With HSE06 hybrid DFT, we obtain for monoclinic Al3 Gd4 Nb2 O16 Tl1 [P21/c] a theoretical smallest direct band-gap energy Eg,dir of 4.10 eV.
With r2SCAN meta-GGA, we obtain for tetragonal Li2PbMgO4 (lithium lead magnesium oxide) [I-4m2] an average electron effective mass of 0.54 m0.
With r2SCAN+U, we obtain for monoclinic Mg3VO4 (magnesium vanadium oxide) [P2/c] an average self-force constant of Mg of 184 N/m, an average self-force constant of V of 266 N/m and an average self-force constant of O of 198 N/m.
With vdW-DF2, we obtain for orthorhombic CaCdZn2S4 (calcium cadmium zinc sulfide) [Amm2] (remark: without LO-TO splitting) a highest phonon wavenumber at q = 0 (without LO–TO splitting) of 297 cm^-1.